Computed values

crystal  space group  system  method  remark  result
NdPmO2S  P3m1  -  r2SCAN shifted to the HSE06 gap  4f levels left out  direct-transition absorption onset at α = 1 × 10⁴ cm⁻¹ 4.75 eV; computed excess of the optical onset over the energy gap 0.81 eV; direct-transition absorption onset at α = 10 × 10⁴ cm⁻¹ 5.14 eV; 589 nm absorption coefficient due to k-conserving transitions 0.00 per μm; ideal PCE at 0.5 μm absorber thickness (direct transitions only) 0.0 %
YNi4Sb2  P42/mnm  121Sb Mössbauer spectrum  r2SCAN  -  Sb IS vs. InSb 2.55 mm/s; Sb quadrupole coupling constant -5.59 mm/s; EFG tensor eigenvalue V_zz for Sb 12.7 ×10²¹ V/m²; (V_xx − V_yy)/V_zz at the Sb site 0.69